DFT results

Q: What does r²SCAN give for Mn1 Pt9 Sb2 (space group P4/mmm)?
A: The plasma frequency is 2.26 eV, the rms Fermi velocity is 2.93 ×10⁵ m/s, the resistivity times mean free path is 31.2 ×10⁻¹⁶ Ω m², the lowest plasma frequency is 1.84 eV, the highest plasma frequency is 2.44 eV and the resistivity times mean free path along best axis is 27.1 ×10⁻¹⁶ Ω m².

Task: estimate the r2SCAN+rVV10 result for amorphous Al53Hf47 oxide (remark: a learned potential made the glass).
Answer: density 6.66 g/cm³